First-principles data

Crystal  Symmetry  Theory  Harmonic heat capacity at 298 K by a learned potential [J/(mol K)]
Cu3SF  P31c  PET-MAD, harmonic, at constant volume, on a structure that the potential relaxed and DFT didn't  114.5